{"compound": "intermetallic Ca5Ag2Zn", "space_group": "I4/mcm", "method": "DFT (r2SCAN)", "hull distance [meV per atom]": 0.0, "atomisation energy per atom [eV atom⁻¹]": 2.44, "electronic density of states at the Fermi level N(E_F) [per eV per atom]": 0.67, "unrenormalized Sommerfeld coefficient γ_0 [mJ/(mol K²)]": 12.72, "mass density [g/cm³]": 3.38}
{"compound": "intermetallic NaIrIn5", "space_group": "P4/mmm", "method": "DFT (r2SCAN)", "hull distance [meV per atom]": 27, "atomisation energy per atom [eV atom⁻¹]": 3.12, "electronic density of states at the Fermi level N(E_F) [per eV per atom]": 0.35, "unrenormalized Sommerfeld coefficient γ_0 [mJ/(mol K²)]": 5.81, "mass density [g/cm³]": 8.14, "spin-orbit-corrected formation energy per atom [eV atom⁻¹]": -0.236}
{"compound": "intermetallic Y3Sc7Pt4", "space_group": "C2/m", "method": "DFT (r2SCAN)", "hull distance [meV per atom]": 75, "atomisation energy per atom [eV atom⁻¹]": 5.35, "electronic density of states at the Fermi level N(E_F) [per eV per atom]": 1.14, "unrenormalized Sommerfeld coefficient γ_0 [mJ/(mol K²)]": 37.5, "mass density [g/cm³]": 7.14, "spin-orbit-corrected formation energy per atom [eV atom⁻¹]": -0.832}
{"compound": "CuNiInF6", "space_group": "P-31c", "method": "r2SCAN+U", "vibrational entropy at 50 K [J/(mol K)]": 27.0, "vibrational entropy at 100 K [J/(mol K)]": 77.4, "vibrational entropy at 200 K [J/(mol K)]": 173.7, "vibrational entropy at 298 K [J/(mol K)]": 247.5, "vibrational entropy at 600 K [J/(mol K)]": 393.3, "vibrational entropy at 1000 K [J/(mol K)]": 504.9}
{"compound": "Y4SnSbN", "space_group": "Cmcm", "method": "r2SCAN+rVV10", "hull distance [meV per atom]": 82, "atomisation energy per atom [eV atom⁻¹]": 5.32, "electronic density of states at the Fermi level N(E_F) [per eV per atom]": 0.43, "unrenormalized Sommerfeld coefficient γ_0 [mJ/(mol K²)]": 7.14, "mass density [g/cm³]": 5.88, "spin-orbit-corrected formation energy per atom [eV atom⁻¹]": -1.255}
{"compound": "Hf2Co2Pt2ZnAl", "space_group": "P-4m2", "method": "DFT (r2SCAN)", "hull distance [meV per atom]": 19, "atomisation energy per atom [eV atom⁻¹]": 5.59, "electronic density of states at the Fermi level N(E_F) [per eV per atom]": 0.27, "unrenormalized Sommerfeld coefficient γ_0 [mJ/(mol K²)]": 5.12, "mass density [g/cm³]": 13.05, "spin-orbit-corrected formation energy per atom [eV atom⁻¹]": -0.768}
{"compound": "Zr5Sn3Se (zirconium tin selenide)", "space_group": "P6_3/mcm", "method": "DFT (r2SCAN)", "isochoric molar heat capacity at 50 K [J/(mol K)]": 68.4, "isochoric molar heat capacity at 100 K [J/(mol K)]": 153.0, "isochoric molar heat capacity at 200 K [J/(mol K)]": 201.6, "isochoric molar heat capacity at 298 K [J/(mol K)]": 214.2, "isochoric molar heat capacity at 600 K [J/(mol K)]": 221.4, "isochoric molar heat capacity at 1000 K [J/(mol K)]": 223.2}
{"compound": "TaWB (tantalum tungsten boride)", "space_group": "Cmcm", "method": "DFT (r2SCAN)", "hull distance [meV per atom]": 21, "atomisation energy per atom [eV atom⁻¹]": 7.96, "electronic density of states at the Fermi level N(E_F) [per eV per atom]": 0.29, "unrenormalized Sommerfeld coefficient γ_0 [mJ/(mol K²)]": 2.04, "mass density [g/cm³]": 16.22, "spin-orbit-corrected formation energy per atom [eV atom⁻¹]": -0.592}
{"compound": "NiAsO4", "space_group": "I4_1md", "method": "r2SCAN+U", "isochoric molar heat capacity at 50 K [J/(mol K)]": 7.2, "isochoric molar heat capacity at 100 K [J/(mol K)]": 31.8, "isochoric molar heat capacity at 200 K [J/(mol K)]": 76.8, "isochoric molar heat capacity at 298 K [J/(mol K)]": 105.0, "isochoric molar heat capacity at 600 K [J/(mol K)]": 135.6, "isochoric molar heat capacity at 1000 K [J/(mol K)]": 144.0}
{"compound": "CaCoPdSi2 (calcium cobalt palladium silicide)", "space_group": "I-4m2", "method": "DFT (r2SCAN)", "hull distance [meV per atom]": 46, "atomisation energy per atom [eV atom⁻¹]": 4.70, "electronic density of states at the Fermi level N(E_F) [per eV per atom]": 0.39, "unrenormalized Sommerfeld coefficient γ_0 [mJ/(mol K²)]": 4.55, "mass density [g/cm³]": 5.34}
{"compound": "BaMg2Si2 (barium magnesium silicide)", "space_group": "I4/mmm", "method": "DFT (r2SCAN)", "isochoric molar heat capacity at 50 K [J/(mol K)]": 27.0, "isochoric molar heat capacity at 100 K [J/(mol K)]": 68.0, "isochoric molar heat capacity at 200 K [J/(mol K)]": 104.0, "isochoric molar heat capacity at 298 K [J/(mol K)]": 114.5, "isochoric molar heat capacity at 600 K [J/(mol K)]": 122.0, "isochoric molar heat capacity at 1000 K [J/(mol K)]": 124.0}
{"compound": "La2O2(CO3)", "space_group": "C2/c", "method": "DFT (r2SCAN)", "vibrational entropy at 50 K [J/(mol K)]": 12.8, "vibrational entropy at 100 K [J/(mol K)]": 48.0, "vibrational entropy at 200 K [J/(mol K)]": 115.2, "vibrational entropy at 298 K [J/(mol K)]": 168.0, "vibrational entropy at 600 K [J/(mol K)]": 280.8, "vibrational entropy at 1000 K [J/(mol K)]": 374.4}